First-principles data

[r2SCAN + SOC] Zr3V2Ge3 (P63/mcm): V orbital moment for magnetization along the c axis = -0.022 μB, V orbital moment for magnetization along the a axis = -0.025 μB
[r2SCAN + SOC] intermetallic MoMnFe₄ (F4̄3m): Mo orbital moment for magnetization along the a axis = -0.007 μB, Fe orbital moment for magnetization along the a axis = 0.036 μB
[r2SCAN + SOC] Pd2MnIn (Fm-3m): Pd orbital moment for magnetization along the a axis = 0.009 μB, Mn orbital moment for magnetization along the a axis = 0.007 μB
[r2SCAN + SOC] MnCo3C (Pm-3m): Mn orbital moment for magnetization along the a axis = 0.007 μB, Co orbital moment for magnetization along the a axis = 0.028 μB
[r2SCAN + SOC] intermetallic NiRhIrPd (P4mm): Ni orbital moment for magnetization along the c axis = 0.029 μB
[r2SCAN + SOC] Co8Si (I4/mmm): Si orbital moment for magnetization along the a axis = -0.002 μB
[r2SCAN + SOC] TlV(SO₄)₂ (R3̄): V orbital moment for magnetization along the c axis = -0.028 μB, V orbital moment for magnetization along the a axis = -0.035 μB
[r2SCAN + SOC] intermetallic CoPd₉Au₂ (P4/mmm): Co orbital moment for magnetization along the a axis = 0.095 μB
[r2SCAN + SOC] magnesium manganese ruthenium carbide (MgMn₂RuC) (P4/mmm): C orbital moment for magnetization along the c axis = -0.003 μB, C orbital moment for magnetization along the a axis = 0.001 μB
[r2SCAN + SOC] intermetallic HfFe₂Pd₉ (P4/mmm): Fe orbital moment for magnetization along the c axis = 0.060 μB
[r2SCAN + SOC] iron cobalt silicide (Fe₄CoSi) (P4/mmm): Co orbital moment for magnetization along the c axis = 0.059 μB, Co orbital moment for magnetization along the a axis = 0.061 μB
[r2SCAN + SOC] titanium iron rhodium antimonide (Ti₂FeRhSb₂) (R3m): Rh orbital moment for magnetization along the c axis = 0.004 μB, Rh orbital moment for magnetization along the a axis = 0.002 μB
[r2SCAN + SOC] Sr2VMoO6 (I4/mmm): V orbital moment for magnetization along the c axis = -0.035 μB, V orbital moment for magnetization along the a axis = -0.018 μB
[r2SCAN + SOC] cobalt vanadium sulfide (CoV₂S₄) (C2/m): orbital magnetic moment of cobalt with spins along the b axis = 0.080 μB, orbital magnetic moment of vanadium with spins along the b axis = -0.017 μB
[r2SCAN + SOC] intermetallic TiVIr₂ (Cmcm): V orbital moment for magnetization along the a axis = 0.009 μB, Ir orbital moment for magnetization along the a axis = 0.001 μB
[r2SCAN + SOC] intermetallic V₆FePt (Amm2): orbital magnetic moment of platinum with spins along the b axis = 0.022 μB, Fe orbital moment for magnetization along the a axis = 0.056 μB